GeBrF in P2_12_12_1 / r2SCAN+rVV10 / interchain binding energy: 211 meV/Å